Simulation summary

[r2SCAN+U] Sr₂FeRuO₆ [P1̄, No. 2]: calculated band gap Eg = 1.16 eV
[PBE0@PBE] RbTlO₂ [R3̄m, No. 166]: calculated band gap Eg = 2.73 eV
[HSE06 with spin-orbit coupling] KNaTe2 [P63/mmc]: calculated band gap Eg = 0.83 eV
[DFT (r2SCAN)] HgThF₆ [P6̄m2, No. 187]: calculated band gap Eg = 3.18 eV
[hybrid DFT (HSE06)] NaAs₂F₇ [Imm2, No. 44]: calculated band gap Eg = 6.40 eV
[hybrid DFT (HSE06)] CaPb₂As₂ [P3̄m1, No. 164]: calculated band gap Eg = 0.00 eV
[DFT (PBEsol)] antifluorite K2O [Fm-3m]: calculated band gap Eg = 1.85 eV
[DFT (r2SCAN)] SrZnAl₃ [I4mm, No. 107]: calculated band gap Eg = 0.00 eV
[hybrid DFT (HSE06)] YAgSe₂ [R3̄m, No. 166]: calculated band gap Eg = 2.51 eV
[hybrid DFT (HSE06)] LuAuSe₂ [P2₁/c, No. 14]: calculated band gap Eg = 2.30 eV
[hybrid DFT (HSE06)] Na₂Fe(CO₃)₂ [R3̄, No. 148]: calculated band gap Eg = 3.82 eV
[evGW0] pyrite-type SiN₂: calculated band gap Eg = 7.46 eV